Simulation summary

crystal  symmetry  system  functional  result
YRh3C  Pm-3m  -  DFT-r2SCAN  atomic volume 14.3 Å³/atom
cesium hexafluoroosmate(IV)  P-3m1, No. 164  -  DFT-HSE06  calculated band gap 2.33 eV
RuSbTa  F-43m, No. 216  under uniaxial strain of +3.6% in the [001] direction  DFT-PBEsol  E_strained − E_unstrained 14.04 meV atom⁻¹; uniaxial normal stress (compression negative) 6.571 GPa
LiLuRhSb  F-43m, No. 216  -  SevenNet-0 (machine-learned potential)  compression modulus 114 GPa